{"formula": "tetragonal La₂Ni₃PdSi₄", "sg": "P4̄m2", "xc": "r2SCAN meta-GGA", "unit cell volume (Z = 1) [Å³]": 166.0}
{"formula": "tetragonal RbNaIn₂Si₂", "sg": "P4mm", "xc": "BEEF-vdW", "unit cell volume (6 atoms) [Å³]": 180.0}